Task: estimate the r²SCAN result for Zr5Sb3Se in P63/mcm.
Answer: principal EFG component Vzz at the Sb site 12.5 ×10²¹ V/m², asymmetry parameter of the electric field gradient at Sb 0.19, size of the Sb NMR quadrupolar coupling CQ 164 MHz, highest ν_NQR(Sb) 48.8 MHz, principal EFG component Vzz at the Se site -7.99 ×10²¹ V/m² and asymmetry parameter of the electric field gradient at Se 0.00

Q: What does r²SCAN give for trigonal Ti2C in R-3m?
A: The average Bader volume of Ti is 12.8 Å^3 and the average Bader volume of C is 14.0 Å^3.

Task: estimate the r²SCAN result for La2Y in P-3m1 (remark: metallic, and in good metals electrons carry most of the heat).
Answer: bulk/shear modulus ratio 1.41, longitudinal acoustic velocity 3.06 km/s, transverse acoustic velocity 1.85 km/s, Debye velocity 2.04 km/s, Debye temperature 183 K and minimum lattice contribution to the thermal conductivity 0.34 W/m-K

Q: What does r2SCAN with HSE06 band edges give for Se vacancy in CdZn4Se4S in Imm2 (site 4d at 0 0.3 0.27) (remark: further charges may be stable)?
A: The (0/2+) transition level above the valence band is 1.46 eV and the (0/2+) transition level below the conduction band is 0.84 eV.

Task: estimate the HSE06 result for Cu2WTe4 in P-421c.
Answer: theoretical band gap 0.95 eV

Q: What does r2SCAN+U+rVV10 give for NiMn2O8 in P-3 (at a temperature of 300 K)?
A: The median heat-carrier MFP is 19 nm, the median speed of heat-carrying phonons is 2.6 km/s and the median phonon scattering time for heat-carrying modes is 6.4 ps.

Task: estimate the r2SCAN with HSE06 band edges result for a Mg atom occupying an In lattice site (Mg_In) in CaIn2S4 in Cccm (remark: further charges may be stable).
Answer: ZPL position for electron capture by a center of charge 0 2.49 eV, Franck-Condon shift dFC for capture of an electron by a center of charge 0 0.81 eV, mean phonon energy ħω for electron capture at q = 0 25 meV, lower bound on the Huang–Rhys factor S for electron capture in charge state 0 32.4, classical electron capture barrier ΔEb (initial charge 0) 0.87 eV and free-to-bound emission peak (radiative electron capture, initial q = 0) 1.68 eV

Task: estimate the r2SCAN + SOC result for CrSn2F6 in P-1.
Answer: magnetic anisotropy constant K 0.42 MJ/m³ and E_MAE 0.36 meV per magnetic atom

Task: estimate the r²SCAN result for LaAuAsO in P4/nmm.
Answer: bare plasma frequency ωpl 2.75 eV, rms electron group velocity at EF 3.00 ×10⁵ m/s, electrical resistivity times electron MFP 20.9 ×10⁻¹⁶ Ω m², lowest free-carrier plasma energy 1.78 eV, maximum Drude plasma frequency 3.13 eV and resistivity × MFP along the best axis 16.6 ×10⁻¹⁶ Ω m²

Q: What does r²SCAN give for Ti3MoZn2 in P4/mmm?
A: The density of states at the Fermi level is 0.81 per eV per atom.

Task: estimate the r2SCAN with HSE06 band edges result for a Li atom occupying a Sr lattice site (Li_Sr) in Sr5Ga6O14 in P21/c (Wyck. 4e, frac. coords [0.16, 0.09, 0.47]) (remark: further charges may be stable).
Answer: (−/0) acceptor level above the valence band 1.35 eV and (−/0) acceptor level below the conduction band 3.41 eV

Task: estimate the r²SCAN result for CuAl2SnSiAs5 in P1.
Answer: enthalpy of formation -0.30 eV/atom

Q: What does r²SCAN give for W2O3 in R-3c?
A: The V/N is 10.6 Å³ per atom.

Q: What does r²SCAN give for KLiSi2O5 in P21?
A: The elastic stiffness constant C46 is 2.6 GPa.

Q: What does r²SCAN give for Rb4YAc3O8 in R-3m?
A: The electron effective mass in the ab plane is 0.42 m0 and the c-axis electron effective mass is 0.46 m0.

Task: estimate the r²SCAN result for Mg2HfPd3 in Cmmm.
Answer: theoretical SOC-corrected band gap 0.00 eV